{"compound": "HfNF", "space_group": "Pmmn", "method": "r2SCAN meta-GGA", "theoretical bandgap [eV]": 2.7}
{"compound": "Ga2SrP2", "space_group": "P63/mmc", "method": "r2SCAN meta-GGA", "formation enthalpy [eV atom⁻¹]": -0.8}